Simulation summary

indium aluminum arsenide In₃Al₂As₅ (space group C2/m) by r2SCAN -> cell volume V (20 atoms) 421.6 Å³, volume per atom 21.08 Å³
ZrFe6Ga6 (space group Immm) by r2SCAN -> unit cell volume (26 atoms) 362.2 Å³
Ga₄P₃As (space group Cm) by PET-OMat-S (machine-learned potential) -> volume of the conventional unit cell 344.9 Å³, number of formula units Z 2, volume per atom 21.56 Å³
Ba₅B₃O₉F (space group Pnma) by HSE06 -> unit cell volume 1175 Å³, number of formula units Z 4, volume per atom 16.32 Å³
barium nickel tin germanide BaNiSnGe₂ (space group I4mm) by r²SCAN+SOC -> cell volume V (Z = 2) 221.1 Å³
hafnium scandium nitride HfSc₃N₄ (space group Pm3̄m) by revPBE -> cell volume V (8 atoms) 93.23 Å³
indium gallium arsenide InGa₂As₃ (space group P6₃mc) by r2SCAN -> volume of the unit cell 295.7 Å³, number of atoms in the cell 12, volume per atom 24.64 Å³
CIF₃ (space group Cmc2₁) by SevenNet-0+D3(BJ) (machine-learned potential) -> unit cell volume 396.1 Å³, number of atoms in the cell 20, volume per atom 19.81 Å³
SnGeO₃ (space group R3̄) by HSE06+D3 -> unit cell volume (hexagonal axes, 30 atoms) 426.0 Å³
iron cobalt boride Fe₄CoB₃ (space group Fmm2) by r2SCAN -> unit cell volume 570.9 Å³, number of atoms in the cell 64, volume per atom 8.920 Å³
cadmium arsenide CdAs₄ (space group P2₁/c) by MACE-MPA-0 (machine-learned potential) -> unit cell volume 248.8 Å³, number of atoms in the cell 10, volume per atom 24.88 Å³
sodium niobium sulfide NaNbS₂ (space group P6₃/mmc) by PBEsol -> cell volume V (Z = 2) 139.9 Å³, volume per atom 17.48 Å³